First-principles data

* In2MnHgF6 (indium manganese mercury fluoride) in No. 225: HSE (remark: another spin order may be lower) total magnetic moment per formula unit 3.0 μ_B
* thortveitite-type In2Ge2O7: HSEsol magnetic moment 0.00 μB/formula unit
* RbAsSe2 in No. 57: r2SCAN+rVV10 total spin moment per formula unit 0.00 μB
* WMoC (tungsten molybdenum carbide) in No. 198: GGA-PBE M_tot 0.00 μB per formula unit
* CuCl2 (copper chloride) in No. 14: LDA (remark: other calculations of this phase find no net moment) M_tot 0.96 μB per formula unit
* YCuO3 (yttrium copper oxide) in No. 5: r2SCAN+U (remark: the magnetic order is undecided) total magnetic moment per formula unit 0.09 μB
* SrMnF6 in R-3m: N12 (remark: other calculations of this phase find no net moment) total magnetic moment per formula unit 3.00 μ_B
* Fe-Co-Ni-Pt compound FeCoNiPt in No. 47: PBEsol+SOC M_tot 5.47 μB per formula unit
* K8Na2In2OS7 in No. 1: r2SCAN+rVV10 M_tot 0.00 μB per formula unit
* La2GaFeO6 (lanthanum gallium iron oxide) in No. 148: r2SCAN+rVV10 (remark: not the ground state) magnetic moment 5.0 μB per formula unit
* TbB3O6 in No. 146: GGA-PBE (remark: 4f moments left out) magnetic moment per formula unit 0.00 μB
* Sr3TaO5 (strontium tantalum oxide) in No. 146: r²SCAN M_tot 0.00 μB per formula unit
* Nd2Zr2O7 (neodymium zirconium oxide) in No. 227: r²SCAN (remark: 4f moments left out) total magnetic moment 0.00 μB/formula unit
* CuTiO2 (copper titanium oxide) in No. 63: r2SCAN+U total spin moment 0.00 μB per formula unit
* CdCoO2 in P4/mmm: rSCAN (remark: another spin order may be lower) magnetic moment per formula unit 3.0 μB
* CaCoF5 (calcium cobalt fluoride) in No. 12: r2SCAN+U magnetic moment 0.00 μB per formula unit